Crystal, Symmetry, Functional, Remark, Result
AgZnGaSe3, Cm, SevenNet-0 (machine-learned potential), -, volume of the unit cell 301.9 Å³; number of atoms in the cell 12
C8O4Se2, Pnnm, HSE06+D3, doubtful: it relaxed to a cell whose proportions differ from the given one's by over 8%, unit cell volume (28 atoms) 444.1 Å³
cadmium metagermanate ilmenite, -, DFT-r2SCAN, -, "unit-cell volume (hexagonal axes, 30 atoms) 342.5 Å³"
ScPSe4, C2/m, HSEsol, -, volume of the conventional unit cell (24 atoms) 629.3 Å³
D022-MgAl3, -, OFR2, -, volume of the conventional unit cell (Z = 2) 137.3 Å³; volume per atom 17.17 Å³
CsMgBi, P4/nmm, DFT (LDA), -, cell volume 214.2 Å³; number of atoms in the cell 6
Ni5In2Sn, I4/mmm, PET-OMat-S (machine-learned potential), -, unit cell volume 229.4 Å³; number of atoms in the cell 16; volume per atom 14.34 Å³
In4(P2S6)3, P21/c, rVV10, -, unit-cell volume (56 atoms) 1288 Å³; volume per atom 23.00 Å³